crystal  symmetry  system  theory  remark  result  experiment
Hf12Nb37Ge23  Pm  -  DFT-r2SCAN  -  theoretical VBM–CBM gap 0.00 eV  -
C$_{11}$H$_{16}$BNO$_4$  #4  -  r²SCAN+rVV10  -  ΔE(VB1–VB2) 0.00 eV  -
ordered MnCo$_2$Ga$_{0.5}$Al$_{0.5}$  #123  -  DFT-r2SCAN  -  worst-axis resistivity scaling figure of merit ρ$_0$ × λ 19.5 ×10⁻¹⁶ Ω m²; transport spin polarization 42 %  -
Au (111) coating on baddeleyite-structured ZrO$_2$ (001)  -  -  r²SCAN+rVV10  this method failed a lab check: a work of adhesion's change between two substrates  contact angle 109 degrees  -
V$_2$MoO$_6$ (100)  #136  t$_{film}$ = 9.3 Å  r²SCAN+rVV10  -  near-Fermi-level density of states (DOS, window half-width ≈ 0.2 eV) 0.255 states/eV per atom; spin polarization near the Fermi level 99.93 %; maximum site-projected spin moment 1.212 μ_B  -
disodium disilicate  #33  -  DFT-r2SCAN  -  convex hull distance ΔE$_{hull}$ 0.0 meV atom⁻¹; cohesive energy 5.58 eV per atom; ρ 2.60 g cm⁻³  Na2Si2O5 (phase not stated): density = 2.496 g/cm³
ordered ZnSiAs$_{1.5}$P$_{0.5}$  #5  -  DFT-r2SCAN  -  bulk modulus K 81 GPa  -
ordered LaTa$_{0.5}$Nb$_{1.5}$Ru$_3$  #107  -  DFT-PBEsol  -  atomic volume 17.5 A^3/atom  -
YRu$_2$B$_2$  #70  -  DFT-r2SCAN  -  bare intraband plasma frequency ħω_p 2.88 eV; smallest principal Drude plasma energy ħω_p 1.70 eV; lowest-energy plasmon 15.68 eV; absorptance averaged over the solar spectrum in the opaque limit 48 %; luminous transmittance of a 10 nm thick film 23 %; spectral width of the hyperbolic regime 0.00 eV  -
V8Ga4CN3  P-3m1  -  DFT-r2SCAN  -  bulk modulus K 153 GPa  -
NaLi2Ni(CO3)(PO4)  P21  -  r²SCAN+U  -  O 2p orbital occupancy per atom 5.0; VBM-referenced center of mass of the occupied O 2p partial DOS -3.16 eV  -
Te$_2$SeO$_7$  #31  -  HSE06+D3  -  theoretical direct gap E$_g$^dir 4.74 eV; ρ 4.94 g cm⁻³; energy relative to the most stable decomposition products 26 meV atom⁻¹  density = 4.82 g/cm³ (directly measured density, not X-ray)
NbMnGe  #139  -  r²SCAN + spin-orbit coupling  -  Nb orbital magnetic moment (spin quantization axis along c) 0.003 μ_B; m$_{orb}$(Nb) for M ∥ a -0.006 μ_B  -
Ca$_7$SnN$_6$  #72  600 K  DFT-r2SCAN  -  lattice component of thermal conductivity (κ$_l$) 1.7 W/(m·K); isotopically pure lattice thermal conductivity 1.7 W/(m·K); phonon thermal conductivity κ$_{ph}$ in grains of size 100 nm 1.6 W/(m·K); phonon thermal diffusivity 0.75 mm²/s; C$_V$ per unit volume 2.34 MJ/(m³ K); specific-heat-weighted anharmonic phonon linewidth in percent of frequency 7.5  -
InGa  Pmmn  -  DFT-r2SCAN  -  bare intraband plasma frequency ħω_p 10.27 eV; smallest principal Drude plasma energy ħω_p 9.14 eV; lowest-energy plasmon 12.01 eV; −ε′/ε″ (633 nm) 2.8; absorptance averaged over the solar spectrum in the opaque limit 9 %; luminous transmittance of a 10 nm thick film 12 %  -
Bi$_4$SiSe$_7$  #164  vacancy on the Bi sublattice, Wyckoff 2d, x = 1/3, y = 2/3, z = 0.15  r²SCAN+rVV10 with HSE06 band edges  further charges may be stable; By its imaginary polar vibration the perfect crystal would distort at 0 K, and these numbers are for the undistorted form  E$_{ZPL}$ (electron capture, initial charge +1) 0.49 eV  -
ordered Ga$_{0.125}$Al$_{0.875}$N  #8  neutral vacancy on the Ga sublattice, in the gallium-rich limit  DFT-r2SCAN  -  defect formation energy (no ionic relaxation) 8.00 eV; change in total magnetic moment 3 μ_B  -
delafossite ScCuO$_2$  #166  Pt-for-Sc substitution, 1-in-7 replacement  DFT-r2SCAN  -  net spin magnetization integrated over the cell 1 μ_B; maximum site-projected spin moment 0.623 μ_B  -
ordered CuGa$_{0.5}$Al$_{0.5}$Se$_2$  #121  Si-for-Ga substitution, in the growth limit that most favours this defect  r²SCAN with HSE06 band edges  -  defect formation energy at the valence band maximum (q = +1) 0.04 eV; defect formation energy at the valence band maximum (q = 0) 1.39 eV; defect formation energy at the valence band maximum (q = -1) 2.90 eV  -
Ag7NbS6  Pc  -  DFT-r2SCAN  -  C46 -2.9 GPa  -
CaZn(CO$_3$)$_2$ (10$\bar{1}$4)  #148  O-terminated, with O and C beneath, from the bulk band edges  DFT-r2SCAN  -  surface EA 1.97 eV  -
SrCu$_5$Si$_2$  #71  -  DFT-r2SCAN  -  imaginary part of the dielectric constant due to interband transitions at 3 eV 7.6; imaginary part of the dielectric constant due to interband transitions at 5 eV 6.6  -
glassy SnO$_2$-Ga$_2$O$_3$-ZnO (19 mol% Ga$_2$O$_3$ and 8.3 mol% ZnO, balance SnO$_2$)  -  -  r²SCAN+rVV10  a learned potential made the glass; this method failed its lab check; its conductivities tend to be low  Allen–Feldman thermal conductivity κ$_{AF}$ at 300 K 0.849 W/(m·K); thermal diffusivity coefficient at 300 K 0.337 mm²/s  -
Ba$_3$MgGa$_4$  #59  -  DFT-r2SCAN  -  Ba 5p orbital occupancy per atom 6.0; Ba 5p-band center vs. E$_F$ (occupied states) -14.33 eV; Ga 4s orbital occupancy per atom 1.4; Ga 4s-band center vs. E$_F$ (occupied states) -5.75 eV; Ga 4p orbital occupancy per atom 2.8; Ga 4p-band center vs. E$_F$ (occupied states) -1.95 eV  -
Li2MgNpS4  P2/m  -  DFT-r2SCAN  -  energy separation to the next valence band of the same spin 0.13 eV  -
Rb2SbB3O8  P21/c  Si on B's site, site 4e at 0.1 0.17 0.71, in the growth that favours it most  r²SCAN with HSE06 band edges  further charges may be stable  defect formation energy at the valence band maximum (q = +1) -2.39 eV  -
orthorhombic Bi$_2$MoO$_6$  -  -  DFT-r2SCAN  -  highest thickness-shear piezoelectric coupling K² 37.4 %; maximum e$_{31}$,f 2.00 C m⁻²; highest piezoelectric harvester figure of merit 10.8 GPa  -
Ti$_2$MnFePt$_2$Ga$_2$  #115  -  DFT-r2SCAN  -  Ti 3d orbital occupancy per atom 2.9; Ti 3d-band center vs. E$_F$ (occupied states) -2.54 eV; Mn 3d orbital occupancy per atom 5.7; Mn 3d-band center vs. E$_F$ (occupied states) -3.04 eV; Fe 3d orbital occupancy per atom 6.9; Fe 3d-band center vs. E$_F$ (occupied states) -2.03 eV  -
Cd4SnSiO8  P2/m  at 4.5 GPa  DFT-r2SCAN  -  theoretical VBM–CBM gap 1.35 eV  -
Mo$_2$Cu  #139  -  PET-MAD-S 1.6 (machine-learned potential)  without LO-TO splitting  maximum zone-center phonon frequency (no LO-TO splitting) 274 cm⁻¹  -
Hf$_2$WPd  #123  ε_[110] = +4.5%, uniaxial  DFT-r2SCAN  -  lowest ω$_{opt}$(Γ) (< 0 if imaginary) 79.56 cm⁻¹  -
HgSnS  #11  -  HSE06 + spin-orbit coupling  -  intrinsic σ/τ along the most conductive axis at 300 K 35 ×10¹⁸ per Ω m s; intrinsic σ/τ along the most conductive axis at 600 K 46 ×10¹⁸ per Ω m s; intrinsic σ/τ along the most conductive axis at 900 K 62 ×10¹⁸ per Ω m s; undoped electrical conductivity over relaxation time along the second principal axis at 300 K 12 ×10¹⁸ per Ω m s; undoped electrical conductivity over relaxation time along the second principal axis at 600 K 14 ×10¹⁸ per Ω m s; undoped electrical conductivity over relaxation time along the second principal axis at 900 K 19 ×10¹⁸ per Ω m s  -